Calculated properties

When AlCuIrMg3Y3 [P-6, hexagonal] is calculated with r²SCAN, the mean atoms-in-molecules (AIM) charge on Y is 1.51 e, the mean atoms-in-molecules (AIM) charge on Mg is 1.31 e, the mean atoms-in-molecules (AIM) charge on Ir is -3.28 e, the mean atoms-in-molecules (AIM) charge on Cu is -2.90 e and the mean atoms-in-molecules (AIM) charge on Al is -2.31 e.
We ran r²SCAN on GaIn2Pd8 [Immm, orthorhombic] and found that its mean atoms-in-molecules (AIM) charge on Pd is -0.29 e, its mean atoms-in-molecules (AIM) charge on In is 0.80 e and its mean atoms-in-molecules (AIM) charge on Ga is 0.68 e.